First-principles data

With PET-OMat-S (machine-learned potential), we obtain for InScN2 (indium scandium nitride) (space group P3m1) a conventional cell volume (4 atoms) of 61.14 Å³.
Calculations on TiSiO4 (space group C2/m) with GGA-PBEsol yield a conventional cell volume of 239.4 Å³ and a number of formula units Z of 4.